Computed values

compound & symmetry & system & theory & density of states within about 0.4 eV of the Fermi energy [states/eV per atom] \\
\hline
Cu$_2$Sb$_2$S$_5$ & - & nanosheet & r²SCAN+D3(BJ)-ATM & 0.534 \\
Hf$_4$Ga$_2$BC & R3m & 2/2 SL & PBEsol & 0.586 \\
SrCa3Ir2Ag2N2 & Fmmm & - & WC & 0.382 \\
NiC & Cmcm & - & PBEsol & 0.549 \\